DFT results

| formula | space group | theory | result |
|---|---|---|---|
| NaCdAlF₆ | Pnma | r2SCAN | hull distance 0.0 meV/atom; crystal binding energy relative to isolated atoms 4.47 eV/atom; theoretical density 4.09 g/cm^3 |
| Ag₂CuMgF₆ | P2₁/c | r²SCAN+U | hull distance 12 meV/atom; theoretical density 5.73 g/cm^3 |